First-principles data

According to LDA, SnGe3 (space group No. 156) has a unit-cell volume (4 atoms) of 99.70 Å³.

According to r2SCAN+rVV10, strontium digermanide (SrGe2) (space group No. 62) has a unit-cell volume of 637.7 Å³ and a number of atoms in the cell of 24.

According to r2SCAN, SrCu2O4 (space group No. 88) has a unit-cell volume of 335.4 Å³ and a number of formula units Z of 4.

According to r2SCAN, InAl2GaSb3As (space group No. 6) has a unit-cell volume of 232.2 Å³ and a number of formula units Z of 1.